Compound & Space group & Case & Method & Remark & Result \\
\hline
monoclinic InSbSe & Cm, No. 8 & - & r²SCAN+rVV10 & - & elastic stiffness constant C46 -4.3 GPa \\
monoclinic Mn6Ge5 & C2/m, No. 12 & - & DFT-r2SCAN & - & density of electronic states at εF 0.45 per eV per atom \\
tetragonal BaNi2InSn & P4/nmm, No. 129 & - & DFT-r2SCAN & - & main component Vzz of the EFG tensor at Ba 1.40 ×10²¹ V/m²; asymmetry parameter of the electric field gradient at Ba 0.00; magnitude of e²qQ/h at the Ba site 7.99 MHz; highest NQR transition frequency for Ba 4.00 MHz; main component Vzz of the EFG tensor at In -1.57 ×10²¹ V/m²; asymmetry parameter of the electric field gradient at In 0.00 \\
nevskite (BiSe) & P-3m1 & - & r²SCAN+rVV10 & - & average QTAIM atomic volume of Bi 28.1 Å^3; average QTAIM atomic volume of Se 32.0 Å^3 \\
orthorhombic LiSrBi & Pnma, No. 62 & - & r²SCAN + spin-orbit coupling & The undoped crystal's own electrons and holes change the coefficient by 10 μV/K or more up to 10¹⁸ per cm³ at 600 K and up to 10¹⁹ at 900 K, and the second set's often at heavier doping and lower temperature too. Those values hang on the gap, and on giving electrons and holes the same relaxation time. r2SCAN usually makes a gap too narrow & intrinsic Seebeck coefficient along the c axis at 300 K 441 μV/K; intrinsic Seebeck coefficient along the c axis at 600 K 143 μV/K; intrinsic Seebeck coefficient along the c axis at 900 K 72 μV/K \\
monoclinic Hf2Ga2Al & C2/m, No. 12 & - & DFT-r2SCAN & - & average QTAIM atomic volume of Hf 16.2 Å^3; average QTAIM atomic volume of Ga 22.1 Å^3; average QTAIM atomic volume of Al 11.9 Å^3 \\
monoclinic La2O2(O2) & C2/m, No. 12 & n-type carriers & HSE06 + spin-orbit coupling & - & maximum PF/τ at 300 K 8.2 ×10¹⁰ W/(m K² s); maximum PF/τ at 600 K 26 ×10¹⁰ W/(m K² s); maximum PF/τ at 900 K 47 ×10¹⁰ W/(m K² s) \\
monoclinic La15TcO16Se4S8 & Pm, No. 6 & - & DFT-r2SCAN & the magnetic order is undecided & largest atom-resolved magnetic moment 2.22 μ_B; spontaneous magnetization 0.05 T; lowest energy among non-FM spin configurations, referenced to FM -1 meV per magnetic atom \\
Mg3In2Cl8 & C2/m & - & r²SCAN+rVV10 & - & effective mass of holes at 4° to the bc-plane normal 0.54 mₑ; hole eff. mass (4° from c) 1.9 mₑ; hole effective mass along b 6.6 mₑ \\
monoclinic RbCdNiCl6 & C2, No. 5 & - & r²SCAN+U+rVV10 & - & hole mass along the a-axis 7.6 mₑ; hole effective mass along b 20 mₑ \\
MgO & - & pair made of a gallium atom occupying a magnesium lattice site and a boron atom occupying a magnesium lattice site & DFT-HSE06 & B_Mg–Ga_Mg(-2) has rearranged away from the named sites & net spin magnetic moment ms at defect charge -2 0 μ_B \\
tetragonal Cu2ZnAlSe4 & I-42m, No. 121 & - & DFT-r2SCAN & - & ΔEf -0.6 eV/atom \\